Simulation summary

formula; symmetry; system; theory; remark; result
Ga12TeS11; P31m; -; HSE06+D3; -; total magnetic moment per atom 0.00 μB per atom
Sr11InSb9; Iba2; -; r2SCAN+rVV10; -; "a-axis hole effective mass 0.26 m0; c-axis hole effective mass 0.44 m0; m_h* (∥ b) 0.97 m0"
Ti3Cu; Immm; -; EAM (force field); -; lowest Γ-point phonon frequency excluding acoustic modes (imaginary reported as negative) 62.28 cm⁻¹
La3ONS2; C2/m; T = 600 K; r²SCAN; -; "frequency at which the normalised accumulated lattice thermal conductivity for 100 nm crystallites reaches 50% 58 cm⁻¹; frequency at which the normalised accumulated lattice thermal conductivity for 100 nm crystallites reaches 90% 141 cm⁻¹"
Y2ZnIn; P4/mmm; +2.4% uniaxial strain along [001], other dimensions held; MACE-MPA-0 (machine-learned potential); -; lowest Γ-point phonon frequency excluding acoustic modes (imaginary reported as negative) 85.54 cm⁻¹
DyIrSi3; I4mm; conduction-band electrons; HSE06; -; "Seebeck coefficient at room temperature and a carrier concentration of 1e+18 cm⁻³ 2 μV/K; Seebeck coefficient at room temperature and a carrier concentration of 1e+19 cm⁻³ 2 μV/K; Seebeck coefficient at room temperature and a carrier concentration of 1e+20 cm⁻³ 2 μV/K; Seebeck coefficient at room temperature and a carrier concentration of 1e+21 cm⁻³ 3 μV/K"
Ba3NiSn2O9; P-3m1; -; HSE06; -; calculated minimum direct band gap 0.29 eV
CoAsS; Pmn2_1; S monovacancy (VS), at the allowed chemical potentials that minimize its formation energy; r2SCAN with HSE06 band edges; -; "formation energy in the 0 charge state with the Fermi level at the valence band maximum 2.28 eV; formation energy in the -1 charge state with the Fermi level at the valence band maximum 2.52 eV; formation energy in the -2 charge state with the Fermi level at the valence band maximum 3.52 eV; formation energy in the -3 charge state with the Fermi level at the valence band maximum 4.85 eV"
Na3BiSiO4(CO3); P2_1/m; -; r²SCAN; -; "first-neighbor distance r(C–O) 1.28 angstrom; first-neighbor distance r(Si–O) 1.63 angstrom; first-neighbor distance r(Bi–O) 2.20 angstrom; first-neighbor distance r(Na–O) 2.32 angstrom"
cubic K2Sn2O3 (100) surface; -; terminated by O over Sn4O2, from the bulk band edges; HSE06; The ionisation energy lies outside the usual range, so it may be wrong; E_vac − E_VBM 3.46 eV
WRu7; P-6m2; -; r²SCAN; -; "W c-axis RMS displacement at 298 K 0.052 angstrom; u_rms,⊥c(W, 298 K) 0.048 angstrom; Ru c-axis RMS displacement at 298 K 0.051 angstrom; u_rms,⊥c(Ru, 298 K) 0.049 angstrom"
Sm3AuO6; P-1; p-type transport; HSE06; -; "Seebeck coefficient at room temperature and a carrier concentration of 1e+18 cm⁻³ 645 μV/K; Seebeck coefficient at room temperature and a carrier concentration of 1e+19 cm⁻³ 447 μV/K; Seebeck coefficient at room temperature and a carrier concentration of 1e+20 cm⁻³ 256 μV/K; Seebeck coefficient at room temperature and a carrier concentration of 1e+21 cm⁻³ 105 μV/K"
YBi5; Cmmm; -; r2SCAN+rVV10; -; "plasma frequency 6.08 eV; Fermi velocity v_F (rms) 8.61 ×10⁵ m/s; product of electrical resistivity ρ and carrier mean free path λ 12.5 ×10⁻¹⁶ Ω m²; min. plasma freq. 4.15 eV; maximum plasma energy ħω_p 7.17 eV; ρλ product along the best axis 9.51 ×10⁻¹⁶ Ω m²"
Sc2TcGe2; P4/mbm; -; r2SCAN with the coupling to phonons; -; r2SCAN electronic specific heat coefficient γ, including any spin-orbit correction 8.59 mJ/(mol K²)
Sn(PO4)F; Pnma; -; r²SCAN; -; constant-volume specific heat (Cv, 298 K) 0.507 J/g·K
ScZrCoCu; F-43m; -; r²SCAN; -; "J_s 0.078 T; P(E_F) 13 %"
NiAuGa; C2/m; -; r²SCAN; -; "real permittivity ε′ at 633 nm -10; ε_2 at 633 nm 18"
C16H22STi; P-1; -; r2SCAN+rVV10 shifted to the HSE06 gap; -; "photon energy at which the direct absorption coefficient reaches 1 μm⁻¹ 3.61 eV; calculated absorption onset relative to the band gap 0.02 eV; photon energy at which the direct absorption coefficient reaches 10 μm⁻¹ 3.61 eV; direct optical absorption coefficient α at λ = 589 nm 0.00 per μm; maximum theoretical PV efficiency for a 0.5-micrometer-thick absorber (direct absorption only) 0.6 %"
ordered BaSe0.2S0.8; Immm; -; r2SCAN+rVV10; -; "formation energy relative to the convex hull 4 meV per atom; cohesive energy per atom 5.05 eV atom⁻¹; density ρ 4.45 g/cc"
CsTbZnSe3; Cmcm; Er on Tb's site, in the growth that favours it most; r2SCAN+rVV10 with HSE06 band edges; -; formation energy for E_F in the middle of the band gap 0.02 eV
CaTa2O6; C2/m; p-type transport; r2SCAN + SOC; -; "Seebeck coefficient at room temperature and a carrier concentration of 1e+18 cm⁻³ 638 μV/K; Seebeck coefficient at room temperature and a carrier concentration of 1e+19 cm⁻³ 441 μV/K; Seebeck coefficient at room temperature and a carrier concentration of 1e+20 cm⁻³ 252 μV/K; Seebeck coefficient at room temperature and a carrier concentration of 1e+21 cm⁻³ 117 μV/K"
Ba2CeUO6; I4/m; -; r2SCAN+U shifted to the HSE06 gap; -; "photon energy at which the direct absorption coefficient reaches 1 μm⁻¹ 3.09 eV; calculated absorption onset relative to the band gap 0.40 eV; photon energy at which the direct absorption coefficient reaches 10 μm⁻¹ 6.29 eV; direct optical absorption coefficient α at λ = 589 nm 0.00 per μm; maximum theoretical PV efficiency for a 0.5-micrometer-thick absorber (direct absorption only) 2.1 %"
CaPaBr6; C2/m; -; r2SCAN+rVV10; -; "principal component of the electric field gradient at the calcium site -1.04 ×10²¹ V/m²; η of the EFG at Ca 0.83; Ca quadrupolar coupling magnitude 1.02 MHz; Ca NQR frequency ν_NQR (highest line) 0.203 MHz"
Ni4Pd11In; I4/mmm; u: 7.0, double counting: fixed, kelvin: 600; PBEsol+DMFT at 600 K with U = 7 eV and a fixed double counting; -; DMFT magnetic-ion character of the band-edge states (lesser of the two edge values, 0 if there is no gap or a broad band defines it) 0.00 %
Ga2BiPO8; Cmmm; -; r²SCAN; -; lowest Γ-point phonon frequency excluding acoustic modes (imaginary reported as negative) 106.2 cm⁻¹
P-4m2 InGaAs2 (001) [zincblende (100)] on top of Fm-3m MgSe (100); -; -; r2SCAN+rVV10; -; "interface separation energy 0.381 J m-2; closest atomic contact across the interface 2.54 angstrom; interface dipole potential 0.772 eV"
ordered Si1.5Ge1.5N4; R-3m; -; PET-MAD-S 1.6 (machine-learned potential); -; B_0 280 GPa
Sr2SiS4; Pnma; -; r²SCAN; -; "average Bader volume of Sr 19.7 Å3; average Bader volume of Si 5.3 Å3; average Bader volume of S 31.6 Å3"
WPd2Pt3; Cmmm; -; r²SCAN; -; B_0 256 GPa
FeCoRh6; P4/mmm; -; r²SCAN; -; B_0 248 GPa
Ba3Sr3As4P2; P-62m; -; r2SCAN+rVV10; -; "average Bader volume of Ba 29.0 Å3; average Bader volume of Sr 22.2 Å3; average Bader volume of As 40.6 Å3; average Bader volume of P 35.8 Å3"
Ti3O3N2; Cm; -; r²SCAN; -; "largest component of the Pockels tensor 6.57 pm/V; (n³r)_max 148 pm/V; largest electro-optic n³r normalised to the permittivity along the field 4.75 pm/V"